- Hf3InN (No. 221): MN15-L calculated band-gap energy 0.0 eV
- Nb14WPt (No. 65): DFT (r2SCAN) main component Vzz of the EFG tensor at W 29.7 ×10²¹ V/m²
- HfN (P63/mmc): DFT (r2SCAN) density ρ 13.55 g/cm3, E_coh 7.34 eV atom⁻¹, DOS(EF) 0.167 per eV per atom; vs expt.: HfN (Fm-3m): density = 13.8 g/cm³; HfN (NaCl type, Fm-3m): cohesive energy = 8.03 eV per atom
- rhombohedral LiPb(10-11) on top of cubic BP(110): r²SCAN+rVV10 (remark: this method failed a lab check: work of separation) W_sep 1.18 J/m²
- MgAl2S4 (Pnma), (010) surface, ending in half a plane of AlS2 over MgAlS2, from the bulk band edges: hybrid DFT (HSE06) conduction band minimum below the vacuum level 3.6 eV
- pyrochlore-type Sc2Si2O7: DFT (r2SCAN) rms displacement of O along one axis at 0 K 4.8 pm, rms displacement of O along one axis at room temperature 5.9 pm, rms displacement of Si along one axis at 0 K 3.7 pm, rms displacement of Si along one axis at room temperature 4.8 pm, rms displacement of Sc along one axis at 0 K 4.7 pm, rms displacement of Sc along one axis at room temperature 9.0 pm
- PdAgSb4 (No. 14): DFT (r2SCAN) color coordinate L* 84, colour parameter a* 0.00, CIELAB b* -2, C*ab 2
- single-layer GaSe in contact with Au(111): r²SCAN+rVV10 unrelaxed separation energy per unit area 0.478 J/m², interlayer distance 3.04 angstrom, work function Φ of the contact 5.32 eV, vacuum level with the sheet relative to that without it -0.915 eV
- NaN2HO6 (No. 15): DFT (r2SCAN) density of states effective mass for electrons 20 mₑ, NC (300 K) 2.3e+21 cm⁻³, energy difference between the first and second conduction bands 0.00 eV, hole effective mass 17 mₑ, density of states effective mass of holes 13 mₑ, effective density of states in the valence band at room temperature 1.1e+21 cm⁻³
- Mg8GeSb (No. 47): vdW-DF-cx atomic volume 24 Å3/atom
- BaYZrN3 (No. 15): HSEsol high-frequency dielectric constant ε∞ 6.56, min ω_opt(Γ) 57 cm^-1, highest Γ-point phonon frequency including LO–TO splitting 781 cm^-1
- Zr3TiNb2Ge4 (No. 38), +2.25% shear strain between [001] and [010]: DFT (r2SCAN) DOS near EF (about ±0.2 eV) 0.444 states/eV per atom, strain energy Es 2.766 meV per atom, shear stress σs 2.156 GPa
- Sc4NiPd3 (No. 123): DFT (r2SCAN) ε2^inter(3 eV) 6.3, ε2^inter(5 eV) 14
- Ag3SF (No. 12): DFT (r2SCAN) convex hull distance ΔE_hull 10 meV per atom, E_coh 3.04 eV atom⁻¹, density ρ 7.21 g/cm3
- Hf2Zr3Rh3 (No. 71): DFT (r2SCAN) N(EF) with SOC 0.90 per eV per atom, cohesive energy per atom with spin-orbit coupling (SOC) 6.17 eV atom⁻¹
- GaAs0.25P0.75/In0.0625Al0.1875Ga0.75P on GaAs(001): HSE06+SOC conduction band lineup (In0.0625Al0.1875Ga0.75P measured from GaAs0.25P0.75) -0.114 eV, valence band lineup (GaAs0.25P0.75 measured from In0.0625Al0.1875Ga0.75P) 0.215 eV, calculated energy gap of GaAs0.25P0.75 1.65 eV, calculated energy gap of In0.0625Al0.1875Ga0.75P 1.75 eV